DFT (r2SCAN) gives LiAlTiO₄ [P4₁22] a cell volume V (28 atoms) of 268.0 Å³.